DFT results

tetragonal GaMn4Hf5 in P4/mmm, no. 123
functional: r2SCAN
ΔE_hull: 133 meV atom⁻¹
cohesive energy: 4.88 eV atom⁻¹
Fermi-level density of states: 0.68 per eV per atom
band value of the electronic specific heat coefficient: 16.0 mJ/(mol K²)
calculated density: 11.68 g/cm3
heat of formation with spin-orbit effects included: -0.132 eV atom⁻¹

NdCo2P2 in I4/mmm, (100) surface, 7.6 Å film
functional: PBEsol+DMFT
γ: 9.090 mJ/(mol K²)

orthorhombic Sn2InPtBa in Imm2, no. 44
functional: r2SCAN
ΔE_hull: 1 meV atom⁻¹
cohesive energy: 4.06 eV atom⁻¹
Fermi-level density of states: 0.41 per eV per atom
band value of the electronic specific heat coefficient: 4.90 mJ/(mol K²)
calculated density: 8.39 g/cm3
heat of formation with spin-orbit effects included: -0.723 eV atom⁻¹

orthorhombic In6Ba4O13 in Iba2, no. 45
functional: r2SCAN
heat capacity at 50 K and constant volume: 122 J/(mol K)
heat capacity at 100 K and constant volume: 269 J/(mol K)
heat capacity at 200 K and constant volume: 419 J/(mol K)
heat capacity at 298 K and constant volume: 485 J/(mol K)
heat capacity at 600 K and constant volume: 547 J/(mol K)
heat capacity at 1000 K and constant volume: 564 J/(mol K)